First-principles data

formula	symmetry	functional	⟨V_Bader⟩(Y) [Å3]	⟨V_Bader⟩(Sc) [Å3]	⟨V_Bader⟩(Ga) [Å3]
Ga2Sc3Y	Immm	r2SCAN	18.3	15.9	35.8